When Hf2GeSi3 (C2) is calculated with PET-OMat-S (machine-learned potential), the cell volume (12 atoms) is 200.2 Å³.